Q: What does r²SCAN+rVV10 give for melt-quenched amorphous Ga28Se72 (at.%) (remark: a learned potential made the glass)?
A: The density is 4.580 g/cm³, the Young's modulus is 24.148 GPa, the mean coordination is 2.823, the mean bond length is 2.422 Å and the formation energy is -0.375 eV/atom.

Task: estimate the DFT-r2SCAN result for orthorhombic YPt2In5 (Immm).
Answer: electrons per atom (filled shells, In 5p) 2.1 and band centre from the Fermi level (filled shells, In 5p) -3.83 eV

Task: estimate the DFT-r2SCAN result for HfMn (Pm-3m).
Answer: bulk modulus 67 GPa

Q: What does DFT-r2SCAN give for hexagonal La3NiGa5 (P-62m)?
A: The plasma frequency is 2.40 eV, the rms Fermi velocity is 3.10 ×10⁵ m/s, the resistivity times mean free path is 28.1 ×10⁻¹⁶ Ω m², the lowest plasma frequency is 2.33 eV, the highest plasma frequency is 2.44 eV and the resistivity times mean free path along best axis is 24.2 ×10⁻¹⁶ Ω m².

Q: What does HSE06 + spin-orbit coupling give for hole carriers in tetragonal GaMoO4F (P4/nmm)?
A: The Seebeck coefficient at 300 K (doping 1e+18 per cm³) is 598 μV/K, the Seebeck coefficient at 300 K (doping 1e+19 per cm³) is 400 μV/K, the Seebeck coefficient at 300 K (doping 1e+20 per cm³) is 210 μV/K and the Seebeck coefficient at 300 K (doping 1e+21 per cm³) is 82 μV/K.

Q: What does r²SCAN with HSE06 band edges give for the interface between crystalline Ag and Al2O3, interfacial oxygen 7 nm⁻² (remark: a learned potential made the glass; doubtful)?
A: The hole barrier is 2.011 eV.

Task: estimate the DFT-r2SCAN result for Ca2MnNi2 (C2/m).
Answer: plasma frequency 2.93 eV, rms Fermi velocity 3.65 ×10⁵ m/s, resistivity times mean free path 23.1 ×10⁻¹⁶ Ω m², lowest plasma frequency 2.25 eV, highest plasma frequency 3.62 eV and resistivity times mean free path along best axis 17.1 ×10⁻¹⁶ Ω m²

Task: estimate the DFT-r2SCAN result for Ta4Pd (Fmmm).
Answer: nearest neighbours (Ta–Pd) 2.74 Å and nearest neighbours (Ta–Ta) 2.84 Å

Task: estimate the DFT-r2SCAN result for recoil-free γ-ray resonance absorption by europium-151 in orthorhombic NaEuPd2Sn4 (Amm2).
Answer: isomer shift against EuF3 (Eu) -9.8 mm/s, quadrupole coupling (Eu) -9.72 mm/s, field gradient Vzz (Eu) -7.74 ×10²¹ V/m² and field gradient's asymmetry (Eu) 0.97

Task: estimate the strained cells' stresses (r²SCAN) result for tetragonal ordered Hg0.5Zn0.5Te (P-4m2).
Answer: longitudinal modulus, as AMSET was given it 69 GPa

Q: What does DFT-r2SCAN give for orthorhombic TmPt2Si (Pnma)?
A: The electron phonon coupling lambda is 0.42, the three lowest branches share of lambda is 24 %, the superconducting temperature without 4f moments is 0.28 K, the superconducting temperature anisotropic without 4f moments is 0.30 K, the superconducting temperature by McMillan's formula without 4f moments is 0.33 K and the superconducting temperature by Allen and Dynes formula without 4f moments is 0.34 K.

Q: What does r²SCAN+U give for monoclinic CaCr2O6 (C2/m)?
A: The bulk modulus is 38 GPa.

Task: estimate the DFT-HSE06 result for tetragonal Cs2K2OI2 (I4/mmm).
Answer: formation energy -1.5 eV/atom

Q: What does DFT-r2SCAN give for orthorhombic CsCuO2 (Cmcm)?
A: The bulk modulus is 35 GPa.

Task: estimate the DFT-PBEsol result for monoclinic Zr4HfVN6 (C2/m).
Answer: elastic Debye temperature 492.5 K

Task: estimate the DFT-r2SCAN result for monoclinic Ca2Si5N8 (Cc).
Answer: electron Frohlich coupling 1.74, electron polaron binding 125 meV, electron polaron mass 0.80 m_e, hole Frohlich coupling 4.27, hole polaron binding 320 meV and hole polaron mass 10 m_e